DFT results

ordered Sn₀.₁Ge₀.₉ (I4̄, tetragonal) by r2SCAN+rVV10 → cell volume 473.4 Å³, number of atoms in the cell 20
Sc-Sn compound Sc₅Sn₃ (P6₃/mcm, hexagonal) by PW91 → cell volume (Z = 2) 378.9 Å³
Ge₂Sb₄SeTe₇ (Pm, monoclinic) by r2SCAN+rVV10 → cell volume 429.1 Å³, number of formula units Z 1
Ni-Co-Cu compound Ni₅Co₂Cu₄ (Cm, monoclinic) by MACE-MPA-0 (machine-learned potential) → cell volume 249.4 Å³, number of formula units Z 2